crystal  symmetry  method  result
Co$_{4}$CuSe$_{8}$  F$\bar{4}$3m, No. 216  r²SCAN  unit cell volume 963.5 Å³; number of formula units Z 4; volume per atom 18.53 Å³
stishovite (SiO2)  P42/mnm  BLYP+D4  unit cell volume (6 atoms) 47.39 Å³